First-principles data

| formula | space group | theory | result |
|---|---|---|---|
| Ti2Ta2NbVC6 | Amm2, #38 | SevenNet-0 (machine-learned potential) | cell volume V 254.7 Å³; number of formula units Z 2 |
| YTaMo2W2 | Imm2 | MACE-MPA-0 (machine-learned potential) | cell volume (12 atoms) 221.6 Å³ |